Simulation summary

formula & symmetry & functional & magnitude of the Mn spin magnetic moment with spin-orbit coupling [μB] \\
\hline
PtMnTe$_{4}$ & C2/m & r2SCAN+rVV10 & 3.77 \\